[GGA-PBE] Ga4Au4UCa (P4mm): density = 10.83 g/cm³, energy above competing phases = 36 meV/atom, cohesive energy = 3.48 eV/atom, states at Fermi level = 0.75 per eV per atom
[r²SCAN+U] Mn2TeO6 (P21/c): density = 5.71 g/cm³, energy above competing phases = 8 meV/atom [measured: Mn2TeO6 (trirutile, P42/mnm): density = 5.69 g/cm³ (powder, 293 K, pycnometry)]